r²SCAN+rVV10 predicts that AgGaP<sub>2</sub>Se<sub>6</sub> (P-31c, #163) has an energy cost of exfoliation per unit area (ΔE<sub>exf</sub>) of 17.1 meV Å⁻², an exfoliation energy per atom of 60 meV per atom, a monolayer IP of 5.65 eV and an electron affinity of an isolated layer of 4.34 eV.

r²SCAN+rVV10 gives WSe2 (P63mc) an energy cost of exfoliation per unit area (ΔE<sub>exf</sub>) of 21.5 meV Å⁻², an exfoliation energy per atom of 68 meV per atom, an exfoliation energy E<sub>exf</sub> referenced to a more stable stacking sequence of 22.8 meV Å⁻² and a monolayer IP of 5.35 eV.

r²SCAN+rVV10 predicts that Sb<sub>2</sub>AsS<sub>2</sub> (C2/m, #12) has an energy cost of exfoliation per unit area (ΔE<sub>exf</sub>) of 32.0 meV Å⁻².

r²SCAN+rVV10 predicts that SrTcBr<sub>6</sub> (C2/m, #12) has an energy cost of exfoliation per unit area (ΔE<sub>exf</sub>) of 14.0 meV Å⁻², an exfoliation energy per atom of 80 meV per atom, a monolayer IP of 7.07 eV and an electron affinity of an isolated layer of 5.22 eV.

r²SCAN+rVV10 predicts that ordered Bi<sub>2</sub>Te<sub>2.5</sub>S<sub>0.5</sub> (Cm, #8) has an energy cost of exfoliation per unit area (ΔE<sub>exf</sub>) of 17.8 meV Å⁻², an exfoliation energy per atom of 58 meV per atom and a ΔV<sub>vac</sub> across the monolayer of 0.34 eV.

r²SCAN+rVV10 predicts that As<sub>2</sub>O<sub>3</sub> (P2<sub>1</sub>, #4) (layer: kind 2 of 2) has an energy cost of exfoliation per unit area (ΔE<sub>exf</sub>) of 16.5 meV Å⁻², an exfoliation energy per atom of 61 meV per atom, a monolayer IP of 6.31 eV and an electron affinity of an isolated layer of 1.94 eV.

r²SCAN+rVV10 gives Bi<sub>2</sub>Sn<sub>3</sub>Te<sub>2</sub>S<sub>4</sub> (R-3m, #166) an energy cost of exfoliation per unit area (ΔE<sub>exf</sub>) of 19.2 meV Å⁻², an exfoliation energy per atom of 26 meV per atom and a monolayer IP of 4.86 eV.

r²SCAN+U+rVV10 gives Mg<sub>2</sub>VBr<sub>6</sub> (P-31m, #162) an energy cost of exfoliation per unit area (ΔE<sub>exf</sub>) of 12.2 meV Å⁻², an exfoliation energy per atom of 51 meV per atom, a monolayer IP of 6.15 eV and an electron affinity of an isolated layer of 2.69 eV.

r²SCAN+rVV10 gives PtSnSe<sub>4</sub> (P2/m, #10) an energy cost of exfoliation per unit area (ΔE<sub>exf</sub>) of 20.3 meV Å⁻², an exfoliation energy per atom of 84 meV per atom and an exfoliation energy E<sub>exf</sub> referenced to a more stable stacking sequence of 21.7 meV Å⁻².

r²SCAN+rVV10 predicts that NaAu<sub>2</sub>PSe<sub>4</sub> (I222, #23) has an energy cost of exfoliation per unit area (ΔE<sub>exf</sub>) of 22.3 meV Å⁻², an exfoliation energy per atom of 126 meV per atom and a monolayer IP of 5.75 eV.

r²SCAN+rVV10 predicts that KB5O6(OH)4·2H2O (Aea2) has an energy cost of exfoliation per unit area (ΔE<sub>exf</sub>) of 32.3 meV Å⁻², an exfoliation energy per atom of 60 meV per atom, a rigid-layer exfoliation energy of 40.1 meV Å⁻², a monolayer IP of 6.94 eV and an electron affinity of an isolated layer of 1.00 eV.

r²SCAN+rVV10 gives ZrTeSe<sub>4</sub> (C2/m, #12) an energy cost of exfoliation per unit area (ΔE<sub>exf</sub>) of 18.2 meV Å⁻², an exfoliation energy per atom of 80 meV per atom and a monolayer IP of 5.86 eV.